Calculated properties

According to r2SCAN+U, Cr1 O6 Ti1 Y1 (space group Cc, monoclinic) has an elastic constant (C11) of 284 GPa, an elastic constant (C12) of 121 GPa, an elastic constant (C13) of 97.3 GPa, an elastic constant (C22) of 292 GPa, an elastic constant (C23) of 104 GPa and an elastic constant (C33) of 193 GPa.